Calculated properties

| compound | symmetry | theory | remark | net moment [μB/formula unit] |
|---|---|---|---|---|
| Sc3Te2Se | I4/mmm, no. 139 | r2SCAN+rVV10 | - | 0.00 |
| Cr2K3P3S12 | P21/c, no. 14 | hybrid DFT (HSE06) | it relaxed far from the starting structure; in its own antiferromagnetic order | 0.00 |
| Mn2Co3Na5O10 | C2/m, no. 12 | DFT (r2SCAN) | - | 0.00 |
| SrHfSb2 | R-3m | DFT (r2SCAN) | - | 0.00 |
| SnTi6Sb | Pm-3, no. 200 | DFT-PBE | - | 0.00 |
| Zn2RbSb2 | I4/mmm, no. 139 | r2SCAN+rVV10 | - | 0.00 |
| Mg2BO3F | Pnma, no. 62 | DFT (r2SCAN) | - | 0.00 |
| Ni3Co3FeMn | C2/m, no. 12 | DFT (r2SCAN) | another spin order may be lower | 13.54 |
| MgMn2SeTe2 | Immm | DFT (r2SCAN) | not the ground state | 10.00 |
| FeB-type MnB | Pnma | DFT-PBEsol | - | 1.79 |
| TiUCrO6 | P312, no. 149 | DFT (r2SCAN) | - | 4.00 |
| Al4Co2Mn | R-3m, no. 166 | DFT (r2SCAN) | - | 0.00 |
| Nb5N2 | R-3m, no. 166 | DFT (r2SCAN) | - | 0.00 |
| MnLiF3 | Pnma, no. 62 | r2SCAN+U | - | 0.00 |
| Mg2SrBa5Si4O16 | P2, no. 3 | DFT (r2SCAN) | - | 0.00 |
| reidite-type hafnium(IV) silicate | - | r2SCAN+rVV10 | - | 0.00 |
| Bi2Al2ZnZr11Ba2 | I4/mmm, no. 139 | DFT (r2SCAN) | - | 0.00 |
| Ba4Ag | I4/m | DFT (r2SCAN) | - | 0.00 |
| Be4CoSi | F-43m, no. 216 | DFT (r2SCAN) | - | 0.00 |
| V4MnK2O12 | P21/c, no. 14 | r2SCAN+U | the magnetic order is undecided | 5.00 |
| InRhCoSc | F-43m, no. 216 | DFT (r2SCAN) | - | 0.00 |
| Ti3FeBi5O15 | Cm, no. 8 | r2SCAN+U | - | 0.00 |
| Pd3LaSi2 | P6/mmm, no. 191 | DFT (r2SCAN) | - | 0.00 |
| Pt2CuPbO6 | Cmmm, no. 65 | HSE03 | another spin order may be lower | 0.99 |
| Sc2HfSi2 | P4/mbm | DFT (r2SCAN) | - | 0.47 |
| C16H28Co2N2O22P4 | P-1, no. 2 | r2SCAN+rVV10 | - | 0.00 |
| BiCdSb | P1, no. 1 | DFT (r2SCAN) | - | 0.00 |
| Ti4BiSr2KO12 | Pmm2, no. 25 | DFT (r2SCAN) | - | 0.00 |
| NbVO4 | Cmmm, no. 65 | revPBE | other calculations of this phase find no net moment | 1.96 |
| CdMnC2O6 | R-3, no. 148 | optB88-vdW+U | other calculations of this phase find no net moment | 5.0 |
| YGa2 | P6/mmm | DFT (r2SCAN) | - | 0.00 |
| TlZnMoO5H | Pna21, no. 33 | r2SCAN+rVV10 | - | 0.00 |